With r²SCAN+U, we obtain for Ag3PuF8 [C2/m, monoclinic] a magnetisation μ_0M of 0.20 T and a spin polarization at the Fermi level of 100 %.
With DFT (r2SCAN), we obtain for MnIrGe [P-62m, hexagonal] a magnetisation μ_0M of 1.04 T and a spin polarization at the Fermi level of -16 %.
With r²SCAN+U, we obtain for Cs2LiPuBr6 [P-3m1, trigonal] a magnetisation μ_0M of 0.16 T.
With r²SCAN+rVV10, we obtain for Cs3U2NpSe9 [P-3m1, trigonal] a magnetisation μ_0M of 0.098 T and a spin polarization at the Fermi level of 44 %.
Calculations on Y2Co15Al2 [R-3m, rhombohedral] with DFT (r2SCAN) yield a magnetisation μ_0M of 1.12 T and a spin polarization at the Fermi level of -46 %.
With DFT (r2SCAN), we obtain for V5MoFe4 [P4/mmm, tetragonal] a magnetisation μ_0M of 0.27 T and a spin polarization at the Fermi level of 10 %.
Calculations on LuScCoSi2 [C2/m, monoclinic] with DFT (r2SCAN) yield a magnetisation μ_0M of 0.065 T and a spin polarization at the Fermi level of 32 %.
Calculations on Y2NiB4O10 [P21/c, monoclinic] with r²SCAN+U yield a magnetisation μ_0M of 0.15 T.
Calculations on Cs3Cr2SnCl9 [C2, monoclinic] with r²SCAN+U+rVV10 yield a magnetisation μ_0M of 0.22 T.
Calculations on CsNpSeS [P-3m1, trigonal] with r²SCAN+rVV10 yield a magnetisation μ_0M of 0.36 T.
Calculations on LiNiUS3 [P21/m, monoclinic] with DFT (r2SCAN) yield a magnetisation μ_0M of 0.10 T and a spin polarization at the Fermi level of 84 %.
With DFT (r2SCAN), we obtain for K2NpIr3O12 [R-3m, rhombohedral] a magnetisation μ_0M of 0.024 T and a spin polarization at the Fermi level of -7 %.
With DFT (r2SCAN), we obtain for Sr8AuGa2 [Cm, monoclinic] a magnetisation μ_0M of 0.019 T and a spin polarization at the Fermi level of 39 %.
With DFT (r2SCAN), we obtain for Sr2CuMnO3S [P4/nmm] a magnetisation μ_0M of 0.40 T and a spin polarization at the Fermi level of 81 %.
Calculations on W2Mn3Co [R-3m, rhombohedral] with DFT (r2SCAN) yield a magnetisation μ_0M of 0.32 T and a spin polarization at the Fermi level of -26 %.
Calculations on Ba2AmOsO6 [Fm-3m, cubic] with DFT (r2SCAN) yield a magnetisation μ_0M of 0.23 T and a spin polarization at the Fermi level of 100 %.
Calculations on Tl2Ce2MnSe6 [C2/m, monoclinic] with r²SCAN+rVV10 yield a magnetisation μ_0M of 0.18 T.
In the lab, MnCr2S4 (Fd-3m) shows a saturation moment per atom of 0.186 μB (spinel, low temperature, canted Mn sublattice). With DFT (r2SCAN), we obtain for spinel manganese thiochromite a magnetisation μ_0M of 0.54 T.
With DFT (r2SCAN), we obtain for SrCa3Mg [Pm-3m, cubic] a magnetisation μ_0M of 0.020 T and a spin polarization at the Fermi level of -13 %.
With DFT (r2SCAN), we obtain for ScZrCo2 [P4/mmm, tetragonal] a magnetisation μ_0M of 0.22 T and a spin polarization at the Fermi level of 55 %.
With r²SCAN+U, we obtain for Cs4MnF6 [R-3c] a magnetisation μ_0M of 0.23 T.
With DFT (r2SCAN), we obtain for CaMnNiP2 [I-4m2, tetragonal] a magnetisation μ_0M of 0.52 T and a spin polarization at the Fermi level of -12 %.
Calculations on NbNi4Pt [F-43m, cubic] with DFT (r2SCAN) yield a magnetisation μ_0M of 0.16 T and a spin polarization at the Fermi level of -19 %.
With r²SCAN+rVV10, we obtain for C13H15CuN3O6S [P-1] a magnetisation μ_0M of 0.033 T.
Calculations on Cs3Sr2US6 [C2/m, monoclinic] with r²SCAN+rVV10 yield a magnetisation μ_0M of 0.031 T.
With DFT (r2SCAN), we obtain for Sr3YIr8 [R3m, rhombohedral] a magnetisation μ_0M of 0.079 T and a spin polarization at the Fermi level of -18 %.
With r²SCAN+U, we obtain for MgFeTiO4 [P41, tetragonal] a magnetisation μ_0M of 0.61 T.
Calculations on Mn3NiPt4 [Cmmm] with DFT (r2SCAN) yield a magnetisation μ_0M of 0.54 T and a spin polarization at the Fermi level of -25 %.
With DFT (r2SCAN), we obtain for Na2Cr2PaS6 [C2/m, monoclinic] a magnetisation μ_0M of 0.35 T and a spin polarization at the Fermi level of 100 %.
Calculations on BaCuPdF6 [C2] with DFT (r2SCAN) yield a magnetisation μ_0M of 0.079 T.
Calculations on Sc3Se2 [R-3m, rhombohedral] with DFT (r2SCAN) yield a magnetisation μ_0M of 0.083 T and a spin polarization at the Fermi level of -23 %.
With DFT (r2SCAN), we obtain for Sc3Zr [P21/m, monoclinic] a magnetisation μ_0M of 0.20 T and a spin polarization at the Fermi level of -4 %.